Compound	Symmetry	Case	Functional	Remark	Result
titanium tin oxide TiSnO₃	P2₁/m	Nd-on-Sn substitution	r²SCAN+rVV10 with HSE06 band edges	further charges may be stable	full width at half maximum of the emission band at 300 K for hole capture at charge 0 0.59 eV
calcium tin fluoride CaSnF₆	Fm3̄m	Sb-on-Sn substitution	r²SCAN with HSE06 band edges	-	full width at half maximum of the emission band at 300 K for hole capture at charge 0 0.97 eV
yttrium scandium oxide YScO₃	Pnma	O vacancy, site 8d at 0.19 0.57 0.69	r²SCAN with HSE06 band edges	further charges may be stable	full width at half maximum of the emission band at 300 K for hole capture at charge +1 0.65 eV
Sr3InRhO6	R-3c	Ce on Sr's site	r²SCAN with HSE06 band edges	further charges may be stable	300 K emission peak width (FWHM) for capture of a CBM electron by the +2 charge state 0.48 eV
GeAs2-type P₂Si	-	Ge-on-P substitution, site 4h at 0.11 0.61 0.5	r²SCAN+rVV10 with HSE06 band edges	further charges may be stable	300 K emission peak width (FWHM) for capture of a CBM electron by the 0 charge state 0.30 eV
Bi₂SSe₂	Pnma	S vacancy	r²SCAN+rVV10 with HSE06 band edges	-	full width at half maximum of the emission band at 300 K for hole capture at charge 0 0.36 eV
Sr2MgMoO6	I4/m	Sr on Mg's site	r²SCAN with HSE06 band edges	-	300 K emission peak width (FWHM) for capture of a CBM electron by the +1 charge state 0.72 eV
wurtzite AlN	P63mc	Ni on Al's site	HSE06	-	300 K emission peak width (FWHM) for capture of a CBM electron by the 0 charge state 0.61 eV
Ba4Sn3O10	I4/mmm	Ba vacancy, site 4e at 0 0 0.3	r²SCAN with HSE06 band edges	further charges may be stable	300 K emission peak width (FWHM) for capture of a CBM electron by the -1 charge state 0.55 eV
BiMg₂O₆P	Pnma	Al-on-Mg substitution, site 4c at 0.4 0.25 0.19	r²SCAN with HSE06 band edges	further charges may be stable	full width at half maximum of the emission band at 300 K for hole capture at charge 0 0.70 eV
CaOSZn	P6₃mc	S vacancy	r²SCAN with HSE06 band edges	-	300 K emission peak width (FWHM) for capture of a CBM electron by the +2 charge state 0.56 eV
Li8PbO6	R-3	Cr on Li's site, site 18f at 0.02 0.37 0.88	r²SCAN with HSE06 band edges	further charges may be stable	full width at half maximum of the emission band at 300 K for hole capture at charge +2 0.68 eV